DFT results

crystal	symmetry	method	states at the Fermi level [per eV per atom]
Sc2Zr3Ni4	P2_1/c	r²SCAN	0.81
MoFeP	Pnma	r²SCAN	0.37
Y5PdGa2	Pbam	r²SCAN	0.63
La2NiIr4As3	P-4m2	r²SCAN	0.37